Task: estimate the r2SCAN+rVV10 result for triclinic C₁₄H₁₆N₄O₃ [#2].
Answer: occupation n_2p per N atom 3.3 and N 2p-band center vs. VBM (occupied states) -4.31 eV